When the (100) face of ordered In₀.₅Al₀.₅As₀.₅Sb₀.₅ (No. 31) (6.5 Å film) is calculated with r2SCAN, the surface electron affinity (EA) is 4.3 eV.
When Hf₃InN (No. 221) is calculated with HSE06, the theoretical band gap is 0.0 eV.
When hexagonal delafossite copper scandium oxide is calculated with a model fitted to full electron-phonon transport (PBEsol, on bands fitted to HSE06's, with spin-orbit coupling), the maximum p-type power factor (direction-averaged, from a model fitted to full matrix elements) is 16 μW/(cm K²).
When NiPdGaF₆ (No. 15) is calculated with r2SCAN+U shifted to the HSE06 gap, the n(589 nm) at 31° from c is 1.55, the b-axis refractive index at 589 nm is 1.57 and the refractive index at 589 nm in a direction 26° from the a axis is 1.58.
We ran r2SCAN+rVV10 on cubic LaBi(100) on tetragonal NbPd₃(101) and found that its work of separation is 2.23 J m-2, its shortest interatomic distance across the interface is 2.71 Å and its junction contact potential is -0.739 eV.
When C₁₂H₉Cl₄NO₂ (No. 2) is calculated with HSE06, the theoretical band gap is 3.5 eV.
We ran HSE06 on RbNbBr₃Cl₃ (No. 160) and found that its theoretical band gap is 2.4 eV.
When MoNi4Pt5 (P4/mmm) is calculated with r2SCAN, the abs(m_spin) on Ni (SOC) is 0.91 μB.
When indium molybdate (No. 60) is calculated with r2SCANh, the magnetization M is 0.0 μB/atom.
When Ca₃P₄ (No. 43) is calculated with r2SCAN, the valence-band separation Ev1 − Ev2 is 0.19 eV.
When MoGeSi (P4/nmm) is calculated with r2SCAN, the ρph(300 K) along the most conductive axis is 16.10 uOhm cm, the maximum-to-minimum directional resistivity ratio is 1.41, the phonon-limited resistivity at 77 K from the Ziman formula (r2SCAN) is 1.67 uOhm cm, the phonon-limited (1/ρ)(dρ/dT) at T = 300 K from r2SCAN is 0.412 % per K, the Drude relaxation time at 300 K (r2SCAN) is 50.9 fs and the Drude plasma frequency calculated with r2SCAN is 2.19 eV.
When Si₁₃As₉ (No. 10) is calculated with HSE06, the theoretical direct gap Eg^dir is 1.61 eV.